r²SCAN+rVV10 run on monoclinic C8H10N2O3 (Cc) finished: electrons per atom (filled shells, C 2p) = 2.6, band centre from the valence band top (filled shells, C 2p) = -5.44 eV, electrons per atom (filled shells, H 1s) = 0.7, band centre from the valence band top (filled shells, H 1s) = -6.24 eV, electrons per atom (filled shells, O 2p) = 4.3, band centre from the valence band top (filled shells, O 2p) = -4.83 eV
r²SCAN+D3(BJ) run on Te2As2Se, Sc_Te defect in a sheet, site fraction 1/24 (remark: doubtful) finished: work function = 4.9 eV
DFT-r2SCAN run on tetragonal HfMn4P2 (P42/mnm) finished: mean Bader charge (Hf) = 1.70 e, mean Bader charge (Mn) = 0.29 e, mean Bader charge (P) = -1.44 e
r²SCAN shifted to the HSE06 gap run on monoclinic Pa2N3H (C2/m) finished: refractive index at 589 nm (at 36° from c) = 3.20, refractive index at 589 nm (along b) = 3.24, refractive index at 589 nm (at 46° from a) = 3.25
r²SCAN+rVV10 with HSE06 band edges run on trigonal HfS2(0001)/hexagonal Si3N4(0001) heterostructure finished: valence offset (film less substrate) = -0.578 eV, conduction offset (film less substrate) = -4.52 eV
DFT-r2SCAN run on monoclinic Ca2TeO5 (C2/c) finished: highest phonon frequency = 788 cm-1, highest longitudinal phonon frequency at gamma = 785 cm-1, mean phonon frequency = 361 cm-1, Debye temperature of the mean phonon frequency = 692 K, widest phonon gap = 77 cm-1, zero point energy = 67.1 meV/atom
DFT-r2SCAN run on hexagonal gadolinium scandium oxide (GdScO3) (P63/mmc) finished: magnetic moment = 0.0 μB per atom
PBEsol+D3(BJ) run on orthorhombic germanium oxide (GeO2) (Ama2) finished: electron effective mass = 0.49 electron masses
DFT-r2SCAN run on hexagonal Cr5Si3B (P63/mcm) finished: magnetisation = 0.61 T, spin polarisation at Fermi level = 0.0 %
HSE06+SOC run on beta-caesium lead bromide, hole carriers finished: highest power factor over relaxation time (300 K) = 1.7 ×10¹⁰ W/(m K² s), highest power factor over relaxation time (600 K) = 4.8 ×10¹⁰ W/(m K² s), highest power factor over relaxation time (900 K) = 11 ×10¹⁰ W/(m K² s)
DFT-HSE06 run on triclinic CuAu2PS4 (P1) finished: calculated least direct gap = 2.21 eV, calculated band gap with spin-orbit coupling = 1.65 eV, calculated least direct gap with spin-orbit coupling = 2.11 eV
DFT-r2SCAN run on SrAg2GaSn (I4mm) finished: mean Bader charge (Sr) = 1.42 e, mean Bader charge (Ag) = -0.47 e, mean Bader charge (Ga) = -0.12 e, mean Bader charge (Sn) = -0.36 e
DFT-r2SCAN run on cubic TiBe (310) surface (Pm-3m) finished: work function = 3.9 eV
DFT-HSE06 run on half-Heusler TiPtSn (100) surface (F-43m), top layer a half layer of Pt, then TiSn, from the bulk band edges finished: surface electron affinity = 3.5 eV
r²SCAN+SOC run on monoclinic Bi2MgPtO6 (P21/c), hole carriers finished: Seebeck coefficient at 300 K (doping 1e+18 per cm³) = 668 μV/K, Seebeck coefficient at 300 K (doping 1e+19 per cm³) = 470 μV/K, Seebeck coefficient at 300 K (doping 1e+20 per cm³) = 279 μV/K, Seebeck coefficient at 300 K (doping 1e+21 per cm³) = 115 μV/K
r²SCAN+rVV10 run on monoclinic Cs2Cd2Te2Se (C2/m) finished: field gradient Vzz (Te) = -14.5 ×10²¹ V/m², field gradient's asymmetry (Te) = 0.72, field gradient Vzz (Se) = 30.1 ×10²¹ V/m², field gradient's asymmetry (Se) = 0.12
DFT-r2SCAN run on orthorhombic ordered Na2ZnSn0.5Ge0.5 (Amm2) finished: electrons per atom (filled shells, Ge 4s) = 1.7, band centre from the Fermi level (filled shells, Ge 4s) = -7.92 eV, electrons per atom (filled shells, Ge 4p) = 4.0, band centre from the Fermi level (filled shells, Ge 4p) = -1.72 eV
r²SCAN+U+rVV10 run on monoclinic MnGe5Cl12 (C2/m) finished: electrons per atom (filled shells, Mn 3d) = 5.2, band centre from the valence band top (filled shells, Mn 3d) = -3.02 eV, electrons per atom (filled shells, Ge 4s) = 2.0, band centre from the valence band top (filled shells, Ge 4s) = -5.64 eV, electrons per atom (filled shells, Ge 4p) = 1.5, electrons per atom (filled shells, Cl 3p) = 5.4
r²SCAN+SOC run on Cs2AgInCl6 double perovskite (Fm-3m), electrons finished: highest power factor over relaxation time (300 K) = 2.3 ×10¹⁰ W/(m K² s), highest power factor over relaxation time (600 K) = 6.3 ×10¹⁰ W/(m K² s), highest power factor over relaxation time (900 K) = 11 ×10¹⁰ W/(m K² s)
DFT-r2SCAN run on gallium mononitride (GaN), As_N–H_i center finished: transition level above valence band (+1/-1) = 2.07 eV
r²SCAN+rVV10 run on orthorhombic Sc2TeSe2 (Immm), temp. 300 K finished: frequency below which heat is carried in 100 nm grains (50%) = 80 cm-1, frequency below which heat is carried in 100 nm grains (90%) = 171 cm-1
DFT-r2SCAN run on monoclinic Y2Mn2Si2C (100) surface (C2/m), top layer a half layer of Y, then C finished: work function = 2.8 eV
DFT-r2SCAN run on orthorhombic Ge3C2 (110) surface (Imm2), film 4.9 angstroms in thickness finished: density of states within about 0.2 eV of the Fermi level = 0.314 states/eV per atom
r²SCAN+rVV10 run on orthorhombic NaGaGeTe3 (Cmcm) finished: states at Fermi level with spin-orbit coupling = 0.03 per eV per atom
DFT-HSE06 run on MgBeS2 (I-42d) finished: magnetic moment = 0.0 μB per atom
r²SCAN+rVV10 run on a-Te-Sb-Ag-Se (21 at.% Sb, 15 at.% Ag and 8 at.% Se, balance Te) (remark: a learned potential made the glass) finished: density = 6.28 g/cm³
r²SCAN+rVV10 run on hexagonal TaSi2(10-10)/orthorhombic BaMgF4(010) finished: shortest distance across = 2.17 Å, interface dipole = 0.922 eV
r²SCAN+rVV10 run on Y2MnNi4P3 (P-4m2), neutral Ni vacancy (site 2 of 3), 40-atom cell, from the pure elements (remark: doubtful: it includes the strain energy of another functional's geometry) finished: formation energy = 1.1 eV
r²SCAN+SOC run on triclinic C15H19CoO (P-1) finished: r2SCAN gap with the coupling = 2.86 eV
DFT-r2SCAN run on trigonal Ba3PuTi2O9 (P-3m1) finished: formation energy = -3.4 eV per atom
DFT-r2SCAN run on Ag3(AsF6)Cl2 (C2/m) finished: mean Bader basin volume (Ag) = 21.6 Å³, mean Bader basin volume (As) = 5.0 Å³, mean Bader basin volume (Cl) = 27.3 Å³, mean Bader basin volume (F) = 13.8 Å³
DD-r²SCANH with spin-orbit coupling run on tetragonal Ag3CuS2 (I41/a) finished: excess of the least direct gap over the band gap by DD-r2SCANH = 0.00 eV